r2SCAN predicts that AlCo2Sc2 (space group Immm) has a conventional cell volume of 158.9 Å³ and a number of atoms in the cell of 10.

PET-OMAD-S (machine-learned potential) gives Sn2Pb2S3Te (space group P-1) a cell volume of 211.3 Å³ and a number of atoms in the cell of 8.

PBEsol gives Al2GaP2As (space group I-4m2) a unit cell volume (Z = 2) of 253.6 Å³.

PBEsol predicts that B2NP (space group Cm) has a unit cell volume of 206.1 Å³ and a number of formula units Z of 6.

r2SCAN+D4 predicts that CBrN (space group R3m) has a volume of the unit cell (hexagonal axes, 9 atoms) of 195.2 Å³.

PBEsol predicts that Ga3AuAg3 (space group Amm2) has a volume of the unit cell of 470.5 Å³ and a number of formula units Z of 4.

r2SCAN gives SnSiAs2 (space group I-42d) a volume of the unit cell of 389.4 Å³ and a number of formula units Z of 4.

r2SCAN+rVV10 gives Sc(NO3)3·5H2O (space group P-1) a unit-cell volume of 533.1 Å³ and a number of atoms in the cell of 56.

PBEsol gives SnBi5S5 (space group C2/m) a cell volume V of 598.6 Å³ and a number of formula units Z of 2.

PET-OMat-S (machine-learned potential) predicts that SnPbSSe (space group P4/mmm) has a volume of the conventional unit cell of 110.2 Å³ and a number of atoms in the cell of 4.

PBEsol predicts that lead(II) sulfite (space group P2_1/m) has a unit cell volume of 144.9 Å³ and a number of atoms in the cell of 10.

PET-OMat-S (machine-learned potential) gives ZnMgC (space group P4_222) a volume of the unit cell of 150.8 Å³ and a number of atoms in the cell of 12.